{"compound": "C4Sc5Zr", "space_group": "C2/m, #12", "method": "DFT (r2SCAN)", "G-modulus [GPa]": 85.9, "modulus of elasticity [GPa]": 207, "Poisson ratio (ν)": 0.21, "mass per unit volume [g cm⁻³]": 3.85, "bulk modulus [GPa]": 117, "Ranganathan–Ostoja-Starzewski anisotropy index": 0.16}